With DFT (r2SCAN), we obtain for the (11-20) face of Rh4FeSi2 (R-3m, rhombohedral) a work function of 4.8 eV. With DFT (r2SCAN), we obtain for InKGe2O6 (C2/c, monoclinic) an electronic permittivity of 3.28, an ionic permittivity of 4.57, a refractive index of 1.81, a birefringence of 0.029, a reflectance below the gap of 0.083 and an electronic polarisability of 13.8 Å³ per formula unit.